Computed values

(010) LaY5Bi6 surface [C2/m, No. 12], film 13.4 angstroms in thickness by PET-OMAD-S (machine-learned potential) → surface energy per unit area 0.96 J m-2
(001) SrTeO4 surface [C2/c, No. 15], film 4.1 angstroms in thickness by N12 → computed E_g 2.04 eV
In0.6875Al0.0625Ga0.25As–In0.75Al0.25As0.9375P0.0625 heterointerface, pseudomorphic on InP(001) by HSE06+SOC → conduction band offset of In0.75Al0.25As0.9375P0.0625 with respect to In0.6875Al0.0625Ga0.25As 0.226 eV, valence band offset of In0.6875Al0.0625Ga0.25As with respect to In0.75Al0.25As0.9375P0.0625 0.109 eV, computed band gap of In0.6875Al0.0625Ga0.25As 0.600 eV, computed band gap of In0.75Al0.25As0.9375P0.0625 0.936 eV
amorphous As42Ge13Se45 by r2SCAN+rVV10 (remark: a learned potential made the glass; its conductivities tend to be high) → k_min(300 K) in the Cahill-Pohl model 0.28 W/mK, Cahill-Pohl minimum thermal conductivity at high temperature 0.28 W/mK, longitudinal wave velocity 2.28 km s⁻¹, transverse elastic wave velocity 1.23 km s⁻¹